* monoclinic Sn4Al2Sr3 in #12, aluminum-site indium (In_Al), 1 out of 6: MS2 (remark: doubtful: it includes the strain energy of another functional's geometry) substitutional energy -0.05 eV